- LaBiSb2 [P4/mmm, tetragonal]: r2SCAN+rVV10 interband ε2 (0.5 eV) 41, interband ε2 (0.75 eV) 32, interband ε2 (1 eV) 37, interband ε2 (1.25 eV) 43, interband ε2 (1.5 eV) 28, interband ε2 (2 eV) 22
- In3Te4 [R-3m, rhombohedral]: r2SCAN+rVV10 interband ε2 (0.5 eV) 0.04, interband ε2 (0.75 eV) 12, interband ε2 (1 eV) 16, interband ε2 (1.25 eV) 7.7, interband ε2 (1.5 eV) 8.9, interband ε2 (2 eV) 13
- ThB12 [Fm-3m]: r2SCAN interband ε2 (3 eV) 8.0, interband ε2 (5 eV) 5.9
- Pd5GaBi [P4/mmm, tetragonal]: r2SCAN interband ε2 (3 eV) 11, interband ε2 (5 eV) 5.8
- AgGa2Al3 [C2/m]: r2SCAN interband ε2 (0.5 eV) 184, interband ε2 (0.75 eV) 105, interband ε2 (1 eV) 71, interband ε2 (1.25 eV) 49, interband ε2 (1.5 eV) 40, interband ε2 (2 eV) 30
- PdPt5Bi [P4/mmm, tetragonal]: r2SCAN interband ε2 (0.5 eV) 148, interband ε2 (0.75 eV) 73, interband ε2 (1 eV) 49, interband ε2 (1.25 eV) 44, interband ε2 (1.5 eV) 31, interband ε2 (2 eV) 23
- Ag6ZnAl [P-6m2, hexagonal]: r2SCAN interband ε2 (3 eV) 5.7, interband ε2 (5 eV) 4.2
- NbPd9Au2 [P4/mmm, tetragonal]: r2SCAN interband ε2 (3 eV) 16, interband ε2 (5 eV) 5.8
- PdVSe5 [Cmcm]: r2SCAN+rVV10 interband ε2 (3 eV) 13, interband ε2 (5 eV) 5.0
- ScHf2Zn6 [P6/mmm, hexagonal]: r2SCAN interband ε2 (3 eV) 9.9, interband ε2 (5 eV) 11
- YPdPb [P-62m]: r2SCAN interband ε2 (3 eV) 19, interband ε2 (5 eV) 7.7
- CuSnAs [P3m1, trigonal]: r2SCAN interband ε2 (0.5 eV) 15, interband ε2 (0.75 eV) 9.0, interband ε2 (1 eV) 4.6, interband ε2 (1.25 eV) 11, interband ε2 (1.5 eV) 39, interband ε2 (2 eV) 36